First-principles data

LaAl2Si2 (P-3m1) by r²SCAN+rVV10 -> unit-cell volume (5 atoms) 108.1 Å³
wurtzite GaAs (P63mc) by bond-order (force field) -> unit-cell volume (4 atoms) 90.86 Å³
rhombohedral ScZrNb$_{18}$V$_{18}$C$_{38}$ (R-3) by DFT (r2SCAN) -> unit-cell volume (hexagonal axes) 2335 Å³, number of atoms in the cell 228
AgAl (P3m1) by PET-OMAD-S (machine-learned potential) -> unit-cell volume 65.15 Å³, number of atoms in the cell 4
cubic NaLiS (F-43m) by DFT (PBE) -> unit-cell volume (Z = 4) 239.4 Å³
triclinic SeOCl$_{2}$ (P-1) by r²SCAN+D4 -> unit-cell volume 202.8 Å³, number of formula units Z 2
pyrite-type PtAs$_{2}$ by PBE+D3 -> unit-cell volume 215.0 Å³, number of atoms in the cell 12, volume per atom 17.92 Å³
rhombohedral Ba$_{2}$AuP (R3m) by DFT (PBEsol) -> unit-cell volume (hexagonal axes, 12 atoms) 419.3 Å³, volume per atom 34.94 Å³
hexagonal TiTaAl (P6$_{3}$/mmc) by SCAN+rVV10 -> unit-cell volume 97.94 Å³, number of atoms in the cell 6
trigonal RbInP$_{2}$Se$_{6}$ (P312) by hybrid DFT (HSE06) -> unit-cell volume (10 atoms) 330.4 Å³
cubic Pb$_{3}$SiGe$_{4}$ (P-43m) by AM05 -> unit-cell volume (Z = 1) 235.5 Å³, volume per atom 29.44 Å³
cubic LiScAuAl (F-43m) by DFT (r2SCAN) -> unit-cell volume 262.3 Å³, number of atoms in the cell 16, volume per atom 16.39 Å³